Computed values

Task: estimate the r2SCAN result for NdEr3S6 (P21/m).
Answer: highest lattice vibrational frequency 354 cm⁻¹, maximum ω_LO(Γ) 354 cm⁻¹, DOS-weighted average phonon frequency ω_av 186 cm⁻¹, Debye temperature from the mean phonon frequency 356 K, widest gap in the phonon density of states 9 cm⁻¹ and zero-point energy 34.5 meV/atom

Task: estimate the r²SCAN+U result for CoMn4O8 (C2/m) (remark: may be too low, without LO-TO splitting).
Answer: highest lattice vibrational frequency 658 cm⁻¹